Simulation summary

Fe2Al3 in P-3m1 was studied in HSE06 hybrid DFT, where its volume of the conventional unit cell equals 76.11 Å³ and its number of atoms in the cell equals 5.
Within r2SCAN meta-GGA, GeSi2O6 in C2/c is found to have a volume of the conventional unit cell of 521.2 Å³, a number of formula units Z of 4 and a volume per atom of 14.48 Å³.
WPt2Cu in Pmmm was studied in DFT (PBEsol), where its conventional cell volume (4 atoms) equals 56.91 Å³.
Within HSE06 hybrid DFT, CaLa2CuAl3Ge2 in Amm2 is found to have a volume of the unit cell (Z = 2) of 396.2 Å³.